Computed values

Within r2SCAN, TiHfC₂ [P4/mmm] is found to have an ab-plane ρ × λ of 28.21 10⁻¹⁶ Ω m², a product of resistivity and electron mean free path along the c direction of 24.38 10⁻¹⁶ Ω m², a Voigt-Reuss-Hill Poisson ratio ν_VRH of 0.194, a polycrystalline longitudinal elastic wave velocity vl of 7.415 km/s, a shear sound speed (polycrystalline) of 4.570 km/s and a Debye temperature from elastic constants of 666.9 K.
rock-salt zirconium nitride [Fm3̄m] (under biaxial strain of +2.4% in the (001) plane) was studied in PBEsol, where its ab-plane ρ × λ equals 6.982 10⁻¹⁶ Ω m², its product of resistivity and electron mean free path along the c direction equals 6.513 10⁻¹⁶ Ω m², its ΔE vs. the undeformed cell equals 24.80 meV/atom and its average of the two in-plane principal stresses (tension taken as positive) equals 13.11 GPa.
Within PBEsol, IrScSi₃ [I4mm] is found to have an ab-plane ρ × λ of 19.20 10⁻¹⁶ Ω m², a product of resistivity and electron mean free path along the c direction of 19.80 10⁻¹⁶ Ω m², a Voigt-Reuss-Hill Poisson ratio ν_VRH of 0.362, a polycrystalline longitudinal elastic wave velocity vl of 5.409 km/s, a shear sound speed (polycrystalline) of 2.514 km/s and a Debye temperature from elastic constants of 334.2 K.
Within r2SCAN, B11 AgZr (at 3 GPa) is found to have an ab-plane ρ × λ of 11.85 10⁻¹⁶ Ω m² and a product of resistivity and electron mean free path along the c direction of 16.34 10⁻¹⁶ Ω m².
Within PBEsol, PdHf₂ [I4/mmm] is found to have an ab-plane ρ × λ of 12.09 10⁻¹⁶ Ω m² and a product of resistivity and electron mean free path along the c direction of 12.35 10⁻¹⁶ Ω m².
Within PBEsol, AlNiIrTa [P4mm] is found to have an ab-plane ρ × λ of 8.025 10⁻¹⁶ Ω m², a product of resistivity and electron mean free path along the c direction of 14.49 10⁻¹⁶ Ω m², a Voigt-Reuss-Hill Poisson ratio ν_VRH of 0.291, a polycrystalline longitudinal elastic wave velocity vl of 5.247 km/s, a shear sound speed (polycrystalline) of 2.848 km/s and a Debye temperature from elastic constants of 395.5 K.
Within LDA, 2H-silver is found to have an ab-plane ρ × λ of 7.694 10⁻¹⁶ Ω m² and a product of resistivity and electron mean free path along the c direction of 8.475 10⁻¹⁶ Ω m².
In [I4/mmm] was studied in r2SCAN, where its ab-plane ρ × λ equals 6.764 10⁻¹⁶ Ω m² and its product of resistivity and electron mean free path along the c direction equals 7.921 10⁻¹⁶ Ω m².
Within PBEsol, ε-titanium hydride [I4/mmm] (at 7.5 GPa) is found to have an ab-plane ρ × λ of 15.78 10⁻¹⁶ Ω m² and a product of resistivity and electron mean free path along the c direction of 13.61 10⁻¹⁶ Ω m².
Within revPBE, TaP2 [P6/mmm] is found to have an ab-plane ρ × λ of 6.049 10⁻¹⁶ Ω m² and a product of resistivity and electron mean free path along the c direction of 4.492 10⁻¹⁶ Ω m².
Within PBEsol, AlAg [I4₁/amd] is found to have an ab-plane ρ × λ of 8.110 10⁻¹⁶ Ω m² and a product of resistivity and electron mean free path along the c direction of 9.436 10⁻¹⁶ Ω m².
Within r2SCAN, hexagonal molybdenum phosphide is found to have an ab-plane ρ × λ of 13.01 10⁻¹⁶ Ω m² and a product of resistivity and electron mean free path along the c direction of 9.168 10⁻¹⁶ Ω m².